{"formula": "C₂₆H₂₆Cl₄P₂W", "sg": "P1̄", "xc": "r²SCAN+rVV10", "field gradient Vzz (W) [×10²¹ V/m²]": -31.5, "field gradient's asymmetry (W)": 0.12, "field gradient Vzz (P) [×10²¹ V/m²]": -7.61, "field gradient's asymmetry (P)": 0.14}
{"formula": "Er₂SbSe", "sg": "R3̄m", "xc": "PET-OMat-S (machine-learned potential)", "lowest optical phonon at the zone centre (negative if imaginary) [cm⁻¹]": 85.35}
{"formula": "Hf₃Se₄Te₂", "sg": "C2/m", "case": "2D form, 2L", "xc": "HSE06+D3", "calculated smallest direct gap [eV]": 0.835}
{"formula": "LiYPdGe", "sg": "F4̄3m", "xc": "PET-OMat-S (machine-learned potential)", "shear modulus (Hill average) [GPa]": 36.16, "Young's modulus (Hill average) [GPa]": 95.41, "elastic constant C11 [GPa]": 120.0, "elastic constant C12 [GPa]": 71.99, "elastic constant C44 [GPa]": 47.61, "Poisson's ratio (Hill average)": 0.319}
{"formula": "K₂TlAs", "sg": "Pbcm", "xc": "r²SCAN+rVV10", "states at the Fermi level per eV per atom of its element (Tl 6s)": 0.038, "states at the Fermi level per eV per atom of its element (Tl 6p)": 0.12, "states at the Fermi level per eV per atom of its element (As 4s)": 0.002, "states at the Fermi level per eV per atom of its element (As 4p)": 0.42}
{"formula": "MoRuZn", "sg": "I4mm", "xc": "r2SCAN", "wavelength (dip in reflectance) [nm]": 560, "reflectance (dip in reflectance) [%]": 52}
{"formula": "BaPtCl₆", "sg": "C2/c", "case": "K_Ba defect, in equilibrium with the host's decomposition products", "xc": "r²SCAN+rVV10 with HSE06 band edges", "remark": "further charges may be stable", "formation energy with Fermi level at valence band top (charge 0) [eV]": 1.62, "formation energy with Fermi level at valence band top (charge -1) [eV]": 2.60}
{"formula": "Si", "case": "(Fᵢ–Ga_Si) defect complex", "xc": "HSE06", "net spin moment (charge 0) [μB]": 0}
{"formula": "AgAu₂Cu₂", "sg": "C2/m", "xc": "optB88-vdW", "remark": "doubtful: it includes the strain energy of another functional's geometry", "energy of formation [eV per atom]": -0.01}
{"formula": "BiF3", "sg": "Pnma", "xc": "r2SCAN", "elastic constant (C44) [GPa]": 36.8, "elastic constant (C55) [GPa]": 65.9, "elastic constant (C66) [GPa]": 36.7}
{"formula": "C₁₂H₁₀F₁₃IN₂S", "sg": "P1̄", "xc": "r²SCAN+rVV10", "energy above hull [meV/atom]": 242, "cohesive energy [eV/atom]": 4.46, "density [g/cm³]": 2.26, "formation energy with spin-orbit coupling [eV/atom]": -0.833}
{"formula": "ErAgSe₂", "sg": "P2₁2₁2₁", "xc": "r2SCAN", "bulk modulus [GPa]": 59}
{"formula": "Ca₂Al₂Sn₂O₉", "sg": "Pbcn", "case": "Sn_Ca defect, growth conditions giving the lowest defect formation energy", "xc": "r²SCAN with HSE06 band edges", "remark": "further charges may be stable", "formation energy with Fermi level in mid gap [eV]": 0.11}
{"formula": "Pb3CdSe4", "sg": "P4/mmm", "case": "-1% biaxial strain in the (100) plane", "xc": "HSE06", "calculated smallest direct gap [eV]": 0.701}
{"formula": "Zr₂Ni₃Ir₃", "sg": "Pmmm", "xc": "r2SCAN", "states at Fermi level with spin-orbit coupling [per eV per atom]": 0.52, "cohesive energy with spin-orbit coupling [eV/atom]": 6.11}
{"formula": "CaPtAu", "sg": "Imma", "xc": "r2SCAN", "interband ε2 (3 eV)": 9.2, "interband ε2 (5 eV)": 4.6}